r2SCAN meta-GGA predicts that orthorhombic Ba3Pd4As4 in Pmmm, #47 has a 5d-projected local density of states at the Fermi level per eV per barium atom of 0.23, a 4d-projected local density of states at the Fermi level per eV per palladium atom of 0.20, a 4s-projected local density of states at the Fermi level per eV per arsenic atom of 0.018 and a 4p-projected local density of states at the Fermi level per eV per arsenic atom of 0.42.
r2SCAN meta-GGA predicts that tetragonal Pd2ZnAl2 in P4/mbm, #127 has a 4d-projected local density of states at the Fermi level per eV per palladium atom of 0.096, a 3d-projected local density of states at the Fermi level per eV per zinc atom of 0.004 and a 3p-projected local density of states at the Fermi level per eV per aluminum atom of 0.21.
r2SCAN meta-GGA predicts that orthorhombic Sc2Mn3Ge in Ama2, #40 has a 3d-projected local density of states at the Fermi level per eV per scandium atom of 0.62, a 3d-projected local density of states at the Fermi level per eV per manganese atom of 0.59, a 4s-projected local density of states at the Fermi level per eV per germanium atom of 0.015 and a 4p-projected local density of states at the Fermi level per eV per germanium atom of 0.11.
r2SCAN meta-GGA predicts that HfNb2Al4 in I4/mmm has a 5d-projected local density of states at the Fermi level per eV per hafnium atom of 0.44, a 4d-projected local density of states at the Fermi level per eV per niobium atom of 0.41 and a 3p-projected local density of states at the Fermi level per eV per aluminum atom of 0.059.
r2SCAN meta-GGA predicts that tetragonal CoPd2 in I4/mmm, #139 has a 3d-projected local density of states at the Fermi level per eV per cobalt atom of 0.99 and a 4d-projected local density of states at the Fermi level per eV per palladium atom of 0.36.
r2SCAN meta-GGA predicts that tetragonal TiNi5Zn2 in I4/mmm, #139 has a 3d-projected local density of states at the Fermi level per eV per titanium atom of 0.48, a 3d-projected local density of states at the Fermi level per eV per nickel atom of 0.72 and a 3d-projected local density of states at the Fermi level per eV per zinc atom of 0.016.
r2SCAN meta-GGA gives ScCu6Ga6 in Immm a 3d-projected local density of states at the Fermi level per eV per scandium atom of 0.66, a 3d-projected local density of states at the Fermi level per eV per copper atom of 0.078, a 4s-projected local density of states at the Fermi level per eV per gallium atom of 0.047 and a 4p-projected local density of states at the Fermi level per eV per gallium atom of 0.22.
r2SCAN meta-GGA predicts that orthorhombic Er3Ag3Ga8 in Immm, #71 has a 5d-projected local density of states at the Fermi level per eV per erbium atom of 0.37, a 4d-projected local density of states at the Fermi level per eV per silver atom of 0.046, a 4s-projected local density of states at the Fermi level per eV per gallium atom of 0.028 and a 4p-projected local density of states at the Fermi level per eV per gallium atom of 0.12.
r2SCAN meta-GGA predicts that orthorhombic Zr3Rh4P4 in Immm, #71 has a 4d-projected local density of states at the Fermi level per eV per zirconium atom of 0.56, a 4d-projected local density of states at the Fermi level per eV per rhodium atom of 0.46 and a 3p-projected local density of states at the Fermi level per eV per phosphorus atom of 0.18.
r2SCAN+rVV10 predicts that rhombohedral CuTe3 in R-3m, #166 has a 3d-projected local density of states at the Fermi level per eV per copper atom of 0.13, a 5s-projected local density of states at the Fermi level per eV per tellurium atom of 0.026 and a 5p-projected local density of states at the Fermi level per eV per tellurium atom of 0.54.
r2SCAN meta-GGA predicts that Ni3Cu2Ga8 in Cmmm has a 3d-projected local density of states at the Fermi level per eV per nickel atom of 0.49, a 3d-projected local density of states at the Fermi level per eV per copper atom of 0.089, a 4s-projected local density of states at the Fermi level per eV per gallium atom of 0.064 and a 4p-projected local density of states at the Fermi level per eV per gallium atom of 0.27.
r2SCAN meta-GGA predicts that monoclinic Hf2Zr3Rh2 in C2/m, #12 has a 5d-projected local density of states at the Fermi level per eV per hafnium atom of 1.49, a 4d-projected local density of states at the Fermi level per eV per zirconium atom of 1.08 and a 4d-projected local density of states at the Fermi level per eV per rhodium atom of 0.41.
r2SCAN meta-GGA gives trigonal SrYbZn2O2S2 in P3m1, #156 a 4d-projected local density of states at the Fermi level per eV per strontium atom of 0.001, a 5d-projected local density of states at the Fermi level per eV per ytterbium atom of 0.008, a 4f-projected local density of states at the Fermi level per eV per ytterbium atom of 1.83, a 3d-projected local density of states at the Fermi level per eV per zinc atom of 0.00, a 2p-projected local density of states at the Fermi level per eV per oxygen atom of 0.005 and a 3p-projected local density of states at the Fermi level per eV per sulfur atom of 0.003.
r2SCAN meta-GGA predicts that monoclinic BaSr2RuO6 in P21/c, #14 has a 5d-projected local density of states at the Fermi level per eV per barium atom of 0.042, a 4d-projected local density of states at the Fermi level per eV per strontium atom of 0.069, a 4d-projected local density of states at the Fermi level per eV per ruthenium atom of 1.43 and a 2p-projected local density of states at the Fermi level per eV per oxygen atom of 0.33.
r2SCAN meta-GGA predicts that tetragonal Pt9AuGa2 in P4/mmm, #123 has a 5d-projected local density of states at the Fermi level per eV per platinum atom of 1.02, a 5d-projected local density of states at the Fermi level per eV per gold atom of 0.46, a 4s-projected local density of states at the Fermi level per eV per gallium atom of 0.20 and a 4p-projected local density of states at the Fermi level per eV per gallium atom of 0.13.
r2SCAN meta-GGA predicts that orthorhombic NaLaPd2In4 in Amm2, #38 has a 5d-projected local density of states at the Fermi level per eV per lanthanum atom of 0.57, a 4f-projected local density of states at the Fermi level per eV per lanthanum atom of 0.077, a 4d-projected local density of states at the Fermi level per eV per palladium atom of 0.14, a 5s-projected local density of states at the Fermi level per eV per indium atom of 0.072 and a 5p-projected local density of states at the Fermi level per eV per indium atom of 0.36.
r2SCAN meta-GGA predicts that orthorhombic Ni5PdPt6 in Cmmm, #65 has a 3d-projected local density of states at the Fermi level per eV per nickel atom of 1.13, a 4d-projected local density of states at the Fermi level per eV per palladium atom of 0.65 and a 5d-projected local density of states at the Fermi level per eV per platinum atom of 0.56.
r2SCAN meta-GGA predicts that tetragonal Mg4Ag in I4/m, #87 has a 4d-projected local density of states at the Fermi level per eV per silver atom of 0.026.
r2SCAN meta-GGA gives tetragonal Tb2Pd2In in P4/mbm, #127 a 5d-projected local density of states at the Fermi level per eV per terbium atom of 0.62, a 4d-projected local density of states at the Fermi level per eV per palladium atom of 0.12, a 5s-projected local density of states at the Fermi level per eV per indium atom of 0.035 and a 5p-projected local density of states at the Fermi level per eV per indium atom of 0.59.
r2SCAN meta-GGA predicts that orthorhombic La2Ag2Sn3 in Cmcm, #63 has a 5d-projected local density of states at the Fermi level per eV per lanthanum atom of 0.41, a 4f-projected local density of states at the Fermi level per eV per lanthanum atom of 0.089, a 4d-projected local density of states at the Fermi level per eV per silver atom of 0.035, a 5s-projected local density of states at the Fermi level per eV per tin atom of 0.017 and a 5p-projected local density of states at the Fermi level per eV per tin atom of 0.19.
r2SCAN meta-GGA gives monoclinic Y2IrGe2 in C2/m, #12 a 4d-projected local density of states at the Fermi level per eV per yttrium atom of 0.47, a 5d-projected local density of states at the Fermi level per eV per iridium atom of 0.39, a 4s-projected local density of states at the Fermi level per eV per germanium atom of 0.014 and a 4p-projected local density of states at the Fermi level per eV per germanium atom of 0.22.
r2SCAN meta-GGA gives VGe2 in I4/mcm a 3d-projected local density of states at the Fermi level per eV per vanadium atom of 0.90, a 4s-projected local density of states at the Fermi level per eV per germanium atom of 0.033 and a 4p-projected local density of states at the Fermi level per eV per germanium atom of 0.27.
r2SCAN meta-GGA gives tetragonal BaRhIrSi2 in I-4m2, #119 a 5d-projected local density of states at the Fermi level per eV per barium atom of 0.19, a 4d-projected local density of states at the Fermi level per eV per rhodium atom of 0.16, a 5d-projected local density of states at the Fermi level per eV per iridium atom of 0.16 and a 3p-projected local density of states at the Fermi level per eV per silicon atom of 0.19.
r2SCAN meta-GGA predicts that tetragonal FeNi2ZnN in P4/mmm, #123 has a 3d-projected local density of states at the Fermi level per eV per iron atom of 0.44, a 3d-projected local density of states at the Fermi level per eV per nickel atom of 0.51, a 3d-projected local density of states at the Fermi level per eV per zinc atom of 0.007 and a 2p-projected local density of states at the Fermi level per eV per nitrogen atom of 0.15.